Crystal & Symmetry & Case & Method & Remark & Highest Γ-point phonon frequency [cm-1] \\
\hline
LaScO3 & P-6m2 & at 1.5 GPa & PBEsol & without LO-TO splitting & 660 \\